compound; space group; method; result
Sc2Y; I4/mmm; PET-OMAD-S (machine-learned potential); volume of the conventional unit cell (Z = 2) 155.2 Å³
ZnBa3O4; Pnma; DFT-HSE06; cell volume V (32 atoms) 573.8 Å³
filled skutterudite Fe4LaSb12; -; PBEsol, at 300 K with vibrations, on the crystal relaxed again in that; conventional cell volume (Z = 2) 748.7 Å³
VMoC2; P-3m1; DFT (LDA); "volume of the unit cell 38.15 Å³; number of atoms in the cell 4"